- GeBi₂S₂Te₂ in Imm2: vdW-DF-cx unit cell volume (14 atoms) 418.9 Å³, volume per atom 29.92 Å³
- Ag₄Li₉ in Fmm2: r2SCAN meta-GGA conventional cell volume 1759 Å³, number of formula units Z 8
- Sn in R3̄m: DFT (PBEsol) volume of the unit cell (hexagonal axes, 9 atoms) 237.3 Å³, volume per atom 26.37 Å³
- PtLa₂Br₂ in R3̄m: r2SCAN+rVV10 cell volume (hexagonal axes, 15 atoms) 473.7 Å³
- PbS₃ in P2₁/m: r2SCAN+rVV10 unit-cell volume (Z = 2) 203.7 Å³, volume per atom 25.46 Å³
- MoVSi in Pnma: DFT (PBEsol) unit cell volume 167.7 Å³, number of atoms in the cell 12
- CrCo2In in I4/mmm: r2SCAN meta-GGA conventional cell volume (8 atoms) 104.8 Å³, volume per atom 13.10 Å³
- CsNa2Ag3Sb2 in R-3m: r2SCAN+rVV10 cell volume V (hexagonal axes, 24 atoms) 688.6 Å³
- TiTa₂VN₄ in P3m1: r2SCAN meta-GGA cell volume 80.30 Å³, number of atoms in the cell 8, volume per atom 10.04 Å³
- RaP₂O₆ in P3̄1m: PET-MAD-S 1.6 (machine-learned potential) unit cell volume 110.3 Å³, number of atoms in the cell 9
- chloromagnesite (MgCl₂): PBE+D3(BJ) unit-cell volume (hexagonal axes, Z = 3) 199.1 Å³
- Nb₂C in P3̄m1: revTPSS unit cell volume (Z = 1) 42.26 Å³